Calculated properties

r2SCAN+rVV10 run on AuKBr2 in P2_1/c finished: unit cell volume (16 atoms) = 489.1 Å³
r2SCAN run on Zn4PdAg3Ba2 in C222 finished: conventional cell volume (20 atoms) = 452.4 Å³
SevenNet-l3i5 (machine-learned potential) run on Zn5CdB2P2O14 in P1 finished: unit cell volume = 284.2 Å³, number of atoms in the cell = 24
r2SCAN run on cubic gallium phosphide finished: volume of the unit cell = 162.1 Å³, number of atoms in the cell = 8, volume per atom = 20.26 Å³
PBEsol run on Ni2ZnCu in Fm-3m finished: cell volume (Z = 4) = 178.2 Å³, volume per atom = 11.14 Å³
PET-MAD-S 1.6 (machine-learned potential) run on ZrHf3CN3 in Pmm2 finished: unit cell volume (Z = 1) = 96.00 Å³
r2SCAN run on CaLuMn4Si4 in P4/mmm finished: cell volume V = 167.4 Å³, number of atoms in the cell = 10
r2SCAN+rVV10 run on TaSe in P1 finished: volume of the conventional unit cell (Z = 40) = 1639 Å³
PET-OMat-S (machine-learned potential) run on HfNb3PdIn in P1 finished: volume of the conventional unit cell = 225.1 Å³, number of atoms in the cell = 12
r2SCAN run on Zn2AgNd in Pnma finished: conventional cell volume = 319.0 Å³, number of formula units Z = 4, volume per atom = 19.94 Å³
r2SCAN+rVV10 run on SnInCl3 in R-3 finished: unit-cell volume (hexagonal axes, 30 atoms) = 909.6 Å³, volume per atom = 30.32 Å³
PET-MAD-S 1.6 (machine-learned potential) run on ZnMgLi2As2 in P-4m2 finished: volume of the unit cell = 109.9 Å³, number of formula units Z = 1
r2SCAN+D3(BJ)-ATM run on VRhIn in P4/nmm finished: cell volume V = 97.53 Å³, number of atoms in the cell = 6
PBEsol run on HfRh3 in Pm-3m finished: unit cell volume (Z = 1) = 58.99 Å³
HSE06 run on Ni2NbHf3 in Fmm2 finished: unit-cell volume (Z = 4) = 412.3 Å³
r2SCAN run on CdIr2Se4 in Fd-3m finished: unit cell volume (56 atoms) = 1233 Å³